DFT results

Q: What does HSE06 + spin-orbit coupling give for electron transport in MgSiAsP in Cc?
A: The largest ratio of power factor to scattering time at 300 K with a thermopower of at least 100 μV/K in magnitude is 2.4 ×10¹⁰ W/(m K² s), the largest ratio of power factor to scattering time at 600 K with a thermopower of at least 100 μV/K in magnitude is 8.5 ×10¹⁰ W/(m K² s) and the largest ratio of power factor to scattering time at 900 K with a thermopower of at least 100 μV/K in magnitude is 38 ×10¹⁰ W/(m K² s).

Q: What does r²SCAN give for Zn₁₃K in Fm3̄c?
A: The unscreened Drude ħω_p is 3.60 eV, the lowest plasmon energy is 11.07 eV, the Q_LSP (−ε′/ε″) at 633 nm is 0.46, the solar absorptance of an opaque sample is 30 %, the luminous transmittance T_lum for a 10 nm thin film is 12 % and the interband ε_2 averaged over 800–2500 nm is 63.

Q: What does r2SCAN+rVV10 with HSE06 band edges give for a Cd monovacancy (V_Cd) in InCdPSe in R3m (remark: further charges may be stable)?
A: The ZPL (e⁻ capture at q = -1) is 0.43 eV, the relaxation energy E_rel (electron capture, initial charge -1) is 0.51 eV, the average vibrational quantum for electron capture by a centre of charge -1 is 15 meV, the lower limit on the Huang–Rhys factor for electron capture by a center of charge -1 is 33.3 and the classical barrier for electron capture by multiphonon emission at a center of charge -1 is 0.00 eV.

Q: What does r²SCAN give for the (001) surface of NaScSi in P4/nmm?
A: The valence band maximum below the vacuum level is 3.00 eV.